crystal, symmetry, functional, volume [Å³/atom]
Ag2CdSiSe2Te2, Pc, GGA-PBEsol, 27.6